| Crystal | Space group | Case | Functional | Remark | Defect formation energy E^f for a mid-gap Fermi level [eV] |
|---|---|---|---|---|---|
| Li3DySb2 | P-3m1 | interstitial Sb, in the growth that favours it most | r2SCAN with HSE06 band edges | further charges may be stable | 3.41 |
| β-TeO2 | No. 61 | Te self-interstitial, in the growth that favours it most | r2SCAN+rVV10 with HSE06 band edges | further charges may be stable | 3.04 |
| magnesium carbide (Mg2C3) | No. 12 | P-on-C substitution, site 4i at 0.2 0 0.24, in the growth that favours it most | r2SCAN with HSE06 band edges | further charges may be stable | 2.86 |
| Ba3SnP3 | P21/c | N on P's site, site 4e at 0.34 0.03 0.08, in the growth that favours it most | r2SCAN+rVV10 with HSE06 band edges | further charges may be stable | 1.88 |
| YCuTe2 | P3m1 | Y vacancy, in the growth that favours it most | r2SCAN+rVV10 with HSE06 band edges | further charges may be stable | 0.80 |
| 3R-CuRhO2 | - | Rh self-interstitial, in the growth that favours it most | r2SCAN with HSE06 band edges | - | 3.58 |
| magnesium zinc oxide (MgZn2O3) | No. 44 | Mg self-interstitial, in the growth that favours it most | r2SCAN with HSE06 band edges | further charges may be stable | 1.75 |
| mercury cadmium telluride (HgCd7Te8) | No. 216 | La-on-Hg substitution, in the growth that favours it most | r2SCAN+rVV10 with HSE06 band edges | - | 1.54 |